Simulation summary

formula  space group  system  theory  remark  result
tetragonal Al2BeSiN4  I-4, tetragonal  -  HSE06 hybrid DFT  -  calculated band gap 4.68 eV
tetragonal Al2TeO6  P4_2/mnm, tetragonal  -  an optimally tuned hybrid (PBE-based, with a spin-orbit correction)  -  calculated direct–fundamental bandgap difference (optimally tuned hybrid functional) 0.00 eV
antifluorite Li2Se  -  +2% biaxial strain in the (111) plane  DFT (PBEsol)  without LO-TO splitting  highest-frequency Γ mode without LO–TO splitting 345 cm-1
rhombohedral CuSr2SbI2  R3m, rhombohedral  -  HSE06 hybrid DFT  -  calculated band gap 1.08 eV
ZnCu2Ge  Fm-3m  -  DFT-LDA  -  average volume per atom 12.8 A^3/atom
LuCuS2  P21/c  -  HSE06 hybrid DFT  -  calculated band gap 2.38 eV
tetragonal Be2CuCo  I4/mmm, tetragonal  -  r²SCAN with the coupling to phonons  -  electronic specific heat coefficient γ calculated with r2SCAN 5.29 mJ/(mol K²)
FeCo3Ge2  Immm  -  r2SCAN meta-GGA  -  average volume per atom 11.7 A^3/atom
trigonal Co2LiO4H  P-3m1, trigonal  -  r2SCAN meta-GGA  -  calculated band gap 1.79 eV
orthorhombic ZrHfH  Cmme, orthorhombic  -  r2SCAN meta-GGA  -  ρ 9.15 g/cm3; signed distance to the hull of all other phases (positive above) 46 meV atom⁻¹; cohesive energy Ec 5.07 eV/atom; density of states at the Fermi energy 0.70 per eV per atom
orthorhombic Au2Na2Rb2Te5  Imm2, orthorhombic  -  r2SCAN meta-GGA  -  net magnetization 0.00 Bohr magnetons per atom
cubic GaMn3N  Pm-3m, cubic  no spin  r2SCAN meta-GGA  -  ρ 7.99 g/cm3; cohesive energy Ec 3.42 eV/atom; density of states at the Fermi energy 1.643 per eV per atom